First-principles data

r2SCAN+rVV10 predicts that TlPbAs (P-3m1, no. 164) has a calculated energy band gap of 0.00 eV.